DFT results

Within r2SCAN, thorium brannerite (ThTi2O6) is found to have a highest phonon frequency of 815 cm-1, a highest longitudinal phonon frequency at gamma of 815 cm-1, a mean phonon frequency of 360 cm-1, a Debye temperature of the mean phonon frequency of 691 K, a widest phonon gap of 0 cm-1 and a zero point energy of 67.0 meV/atom.

Within r2SCAN, Ca2ZnMoO6 (calcium zinc molybdenum oxide) [R3] is found to have a highest phonon frequency of 804 cm-1, a highest longitudinal phonon frequency at gamma of 804 cm-1, a mean phonon frequency of 332 cm-1, a Debye temperature of the mean phonon frequency of 636 K, a widest phonon gap of 81 cm-1 and a zero point energy of 61.7 meV/atom.

Within r2SCAN+U+rVV10, Tl2MnF5·H2O [Cmcm] is found to have a highest phonon frequency of 3535 cm-1, a highest longitudinal phonon frequency at gamma of 3535 cm-1, a mean phonon frequency of 492 cm-1, a Debye temperature of the mean phonon frequency of 943 K, a widest phonon gap of 1804 cm-1 and a zero point energy of 91.4 meV/atom.

Within r2SCAN, half-Heusler TiIrSb [F-43m] is found to have a highest phonon frequency of 288 cm-1, a highest longitudinal phonon frequency at gamma of 264 cm-1, a mean phonon frequency of 181 cm-1, a Debye temperature of the mean phonon frequency of 348 K, a widest phonon gap of 22 cm-1 and a zero point energy of 33.7 meV/atom.

In the lab, TiRh3 (Pm-3m) shows a Debye temperature of 526 K (calorimetric). L12 TiRh3 was studied in r2SCAN, where its highest phonon frequency equals 273 cm-1, its mean phonon frequency equals 174 cm-1, its Debye temperature of the mean phonon frequency equals 334 K, its widest phonon gap equals 0 cm-1, its zero point energy equals 32.4 meV/atom and its isochoric specific heat at 298 K equals 0.263 J/(g K).

Within r2SCAN, CaTa2O6 [Pnma] is found to have a highest phonon frequency of 906 cm-1, a mean phonon frequency of 366 cm-1, a Debye temperature of the mean phonon frequency of 703 K, a widest phonon gap of 45 cm-1, a zero point energy of 68.2 meV/atom and an isochoric specific heat at 298 K of 0.342 J/(g K).

Within r2SCAN, HP2-SiS2 is found to have a highest phonon frequency of 626 cm-1, a highest longitudinal phonon frequency at gamma of 626 cm-1, a mean phonon frequency of 306 cm-1, a Debye temperature of the mean phonon frequency of 586 K, a widest phonon gap of 46 cm-1 and a zero point energy of 56.8 meV/atom.

Within r2SCAN, KH4C2PO6 [P21] is found to have a highest phonon frequency of 3113 cm-1, a mean phonon frequency of 865 cm-1, a Debye temperature of the mean phonon frequency of 1659 K, a widest phonon gap of 752 cm-1, a zero point energy of 160.8 meV/atom and an isochoric specific heat at 298 K of 0.873 J/(g K).

Within r2SCAN, Cs2LiLa(BO3)2 [Pbcm] is found to have a highest phonon frequency of 1350 cm-1, a highest longitudinal phonon frequency at gamma of 1350 cm-1, a mean phonon frequency of 425 cm-1, a Debye temperature of the mean phonon frequency of 815 K, a widest phonon gap of 270 cm-1 and a zero point energy of 79.0 meV/atom.

Cd3BeO4 (cadmium beryllium oxide) [Pmn21] was studied in r2SCAN, where its highest phonon frequency equals 763 cm-1, its highest longitudinal phonon frequency at gamma equals 763 cm-1, its mean phonon frequency equals 335 cm-1, its Debye temperature of the mean phonon frequency equals 642 K, its widest phonon gap equals 117 cm-1 and its zero point energy equals 62.2 meV/atom.

Within r2SCAN+rVV10, Ba2SnSe2S2 [P21/m] is found to have a highest phonon frequency of 377 cm-1, a highest longitudinal phonon frequency at gamma of 377 cm-1, a mean phonon frequency of 139 cm-1, a Debye temperature of the mean phonon frequency of 267 K, a widest phonon gap of 64 cm-1 and a zero point energy of 25.9 meV/atom.

Experimentally, MnF2 (rutile, P42/mnm) has a Debye temperature of 397.5 K (298 K, from elastic constants, from Hill average sound velocities at room temperature, ultrasonic pulse). MnF2 (manganese fluoride) [Pa-3] was studied in r2SCAN+U, where its highest phonon frequency equals 473 cm-1, its highest longitudinal phonon frequency at gamma equals 473 cm-1, its mean phonon frequency equals 241 cm-1, its Debye temperature of the mean phonon frequency equals 463 K, its widest phonon gap equals 36 cm-1 and its zero point energy equals 44.9 meV/atom.

Cr2Al [I4/mmm] was studied in r2SCAN (remark: may be too low, without LO-TO splitting), where its highest phonon frequency equals 380 cm-1.

Within r2SCAN, UO2Cl2 [Pnma] is found to have a highest phonon frequency of 994 cm-1, a highest longitudinal phonon frequency at gamma of 994 cm-1, a mean phonon frequency of 260 cm-1, a Debye temperature of the mean phonon frequency of 499 K, a widest phonon gap of 426 cm-1 and a zero point energy of 48.4 meV/atom.

BaGeTeO6 [P312] was studied in r2SCAN, where its highest phonon frequency equals 734 cm-1, its highest longitudinal phonon frequency at gamma equals 734 cm-1, its mean phonon frequency equals 385 cm-1, its Debye temperature of the mean phonon frequency equals 739 K, its widest phonon gap equals 49 cm-1 and its zero point energy equals 71.7 meV/atom.

Within r2SCAN, BaGa4Sb2O12 [I4/m] is found to have a highest phonon frequency of 791 cm-1, a mean phonon frequency of 381 cm-1, a Debye temperature of the mean phonon frequency of 731 K, a widest phonon gap of 12 cm-1, a zero point energy of 70.8 meV/atom and an isochoric specific heat at 298 K of 0.412 J/(g K).

Within r2SCAN, CaLu2O4 (calcium lutetium oxide) [Pnma] is found to have a highest phonon frequency of 667 cm-1, a highest longitudinal phonon frequency at gamma of 667 cm-1, a mean phonon frequency of 295 cm-1, a Debye temperature of the mean phonon frequency of 565 K, a widest phonon gap of 46 cm-1 and a zero point energy of 54.8 meV/atom.

Within r2SCAN, Mg3WN3 [Cmcm] (remark: may be too low, without LO-TO splitting) is found to have a highest phonon frequency of 812 cm-1.

Zr3NbC4 (zirconium niobium carbide) [R-3m] was studied in r2SCAN, where its highest phonon frequency equals 685 cm-1, its mean phonon frequency equals 373 cm-1, its Debye temperature of the mean phonon frequency equals 715 K, its widest phonon gap equals 119 cm-1, its zero point energy equals 69.3 meV/atom and its isochoric specific heat at 298 K equals 0.362 J/(g K).

Within r2SCAN, RuAl2 [I4/mmm] (remark: may be too low, without LO-TO splitting) is found to have a highest phonon frequency of 467 cm-1.

WMoTe2S2 [P-6m2] was studied in r2SCAN+rVV10 (remark: may be too low, without LO-TO splitting), where its highest phonon frequency equals 408 cm-1.

CHN5O3 [Cc] was studied in r2SCAN+rVV10, where its highest phonon frequency equals 2775 cm-1, its highest longitudinal phonon frequency at gamma equals 2770 cm-1, its mean phonon frequency equals 797 cm-1, its Debye temperature of the mean phonon frequency equals 1530 K, its widest phonon gap equals 1036 cm-1 and its zero point energy equals 148.3 meV/atom.

Within r2SCAN+rVV10, spinel Y2CdSe4 [Fd-3m] is found to have a highest phonon frequency of 246 cm-1, a highest longitudinal phonon frequency at gamma of 246 cm-1, a mean phonon frequency of 133 cm-1, a Debye temperature of the mean phonon frequency of 256 K, a widest phonon gap of 0 cm-1 and a zero point energy of 24.8 meV/atom.

ScCrTeO6 [P-31c] was studied in r2SCAN+U, where its highest phonon frequency equals 752 cm-1, its mean phonon frequency equals 413 cm-1, its Debye temperature of the mean phonon frequency equals 793 K, its widest phonon gap equals 45 cm-1, its zero point energy equals 76.9 meV/atom and its isochoric specific heat at 298 K equals 0.499 J/(g K).

Cu2HgSnTe3Se [Cm] was studied in r2SCAN+rVV10 (remark: may be too low, without LO-TO splitting), where its highest phonon frequency equals 212 cm-1.

Within r2SCAN, KSH [P21/m] is found to have a highest phonon frequency of 2653 cm-1, a mean phonon frequency of 450 cm-1, a Debye temperature of the mean phonon frequency of 864 K, a widest phonon gap of 2213 cm-1, a zero point energy of 83.7 meV/atom and an isochoric specific heat at 298 K of 0.851 J/(g K).

Within r2SCAN, PtGaO4 [I41md] (remark: may be too low, without LO-TO splitting) is found to have a highest phonon frequency of 754 cm-1.

Within r2SCAN, GaSbO4 [I41md] is found to have a highest phonon frequency of 800 cm-1, a mean phonon frequency of 408 cm-1, a Debye temperature of the mean phonon frequency of 782 K, a widest phonon gap of 27 cm-1, a zero point energy of 75.8 meV/atom and an isochoric specific heat at 298 K of 0.420 J/(g K).

Within r2SCAN, MgAl2GeN4 [I-42m] is found to have a highest phonon frequency of 856 cm-1, a highest longitudinal phonon frequency at gamma of 856 cm-1, a mean phonon frequency of 489 cm-1, a Debye temperature of the mean phonon frequency of 939 K, a widest phonon gap of 34 cm-1 and a zero point energy of 91.0 meV/atom.

Within r2SCAN, Ba4Sn3O10 (barium tin oxide) [I4/mmm] is found to have a highest phonon frequency of 742 cm-1, a highest longitudinal phonon frequency at gamma of 699 cm-1, a mean phonon frequency of 280 cm-1, a Debye temperature of the mean phonon frequency of 538 K, a widest phonon gap of 42 cm-1 and a zero point energy of 52.1 meV/atom.

Within r2SCAN, BaYAgS3 (barium yttrium silver sulfide) [Cmcm] is found to have a highest phonon frequency of 297 cm-1, a highest longitudinal phonon frequency at gamma of 295 cm-1, a mean phonon frequency of 160 cm-1, a Debye temperature of the mean phonon frequency of 307 K, a widest phonon gap of 0 cm-1 and a zero point energy of 29.8 meV/atom.

Within r2SCAN, Tl2Te3O7 [P-1] is found to have a highest phonon frequency of 777 cm-1, a highest longitudinal phonon frequency at gamma of 776 cm-1, a mean phonon frequency of 277 cm-1, a Debye temperature of the mean phonon frequency of 532 K, a widest phonon gap of 78 cm-1 and a zero point energy of 51.6 meV/atom.